Compound, Space group, Functional, Remark, Result
Al4CuZnO8, "F-43m, cubic", r2SCAN+SOC, another spin order may be lower, magnetic moment 1.00 μB per formula unit
Ir2SiS3, P21, r2SCAN+rVV10, -, magnetic moment 0.00 μB/formula unit
FeB-type CuY, "Pnma, orthorhombic", r2SCAN meta-GGA, -, magnetic moment 0.00 μB/formula unit
ScCl3, R-3, r2SCAN+D4, -, total spin moment 0.00 μB per formula unit
ZnIrTi2, "Cmcm, orthorhombic", r2SCAN meta-GGA, -, magnetic moment per formula unit 0.00 μB
BiS2, C2/m, HSE06+D3, -, magnetic moment 0.00 μB per formula unit
CuF2, "I4/mmm, tetragonal", DFT (PBEsol), not the ground state, total magnetic moment 0.00 μB per formula unit
VBSe3, R-3, r2SCAN+rVV10, -, total magnetic moment 1.09 μB per formula unit